As measured, unstrained LiH3O2 (monoclinic, C2/m) has a refractive index of 1.46 (at 589 nm, least principal value, 298 K). We ran HSE06+BSE on LiH3O2 in No. 12 ((001) in-plane biaxial strain of -0.75%) and found that its binding energy of the lowest direct exciton is 1.298 eV, its energy of the lowest bright exciton is 5.792 eV and its refractive index at 589 nm with excitons is 1.579.